{"compound": "CaNiCl4", "space_group": "I4/mcm, #140", "method": "AM05", "cell volume V [Å³]": 526.7, "number of atoms in the cell": 24}
{"compound": "Y3PAs2", "space_group": "I4/mmm", "method": "LDA", "unit cell volume [Å³]": 269.8, "number of formula units Z": 2}
{"compound": "LiZrNbAu", "space_group": "Pmm2, #25", "method": "LDA", "volume of the unit cell (Z = 2) [Å³]": 135.0}
{"compound": "Ba3Ta2TiO9", "space_group": "P-3m1, #164", "method": "SevenNet-l3i5 (machine-learned potential)", "unit cell volume [Å³]": 208.6, "number of formula units Z": 1}
{"compound": "CsCl-type strontium telluride", "method": "r2SCAN+rVV10", "unit cell volume (Z = 1) [Å³]": 66.54, "volume per atom [Å³]": 33.27}
{"compound": "TaReMoP3", "space_group": "Amm2, #38", "method": "PBEsol", "unit cell volume (Z = 2) [Å³]": 173.7}
{"compound": "Cd3PbSe4", "space_group": "Pm-3m, #221", "method": "PET-OMAD-S (machine-learned potential)", "volume of the unit cell (8 atoms) [Å³]": 190.7}
{"compound": "WNbC2", "space_group": "R3m", "method": "r2SCAN", "unit-cell volume (hexagonal axes) [Å³]": 131.0, "number of atoms in the cell": 12, "volume per atom [Å³]": 10.92}
{"compound": "Ag6MoSiO8", "space_group": "I4_1/amd, #141", "method": "r2SCAN", "conventional cell volume (Z = 4) [Å³]": 910.1}
{"compound": "Cu3Ni3Sn2", "space_group": "Fmmm, #69", "method": "PBEsol", "unit cell volume (Z = 4) [Å³]": 417.2}
{"compound": "Ti8Zn3Pt", "space_group": "C2/m", "method": "r2SCAN", "unit-cell volume (Z = 2) [Å³]": 384.5}
{"compound": "NaSbTe2", "space_group": "C2/m, #12", "method": "r2SCAN", "conventional cell volume [Å³]": 253.6, "number of formula units Z": 2}